| compound | symmetry | method | energy above hull [meV/atom] | cohesive energy [eV/atom] | states at Fermi level [per eV per atom] | unenhanced Sommerfeld coefficient [mJ/(mol K²)] | density [g/cm³] |
|---|---|---|---|---|---|---|---|
| CaAgIn<sub>5</sub> | P4/mmm | r2SCAN | 26 | 2.68 | 0.45 | 7.35 | 6.84 |